Compound & Space group & Theory & Frequency ω of the strongest infrared-active mode [1/cm] & Integrated IR intensity (strongest peak) [km/mol] & Total IR intensity [km/mol] & Highest polar longitudinal optical phonon frequency [1/cm] \\
\hline
C$_{14}$H$_{8}$N$_{2}$O$_{6}$U & P-1 & r2SCAN+rVV10 and r2SCAN & 1393 & 5780 & 14291 & 3207 \\
Sr$_{3}$AlO$_{4}$F & I4/mcm & DFT (r2SCAN) & 708 & 1151 & 4835 & 824 \\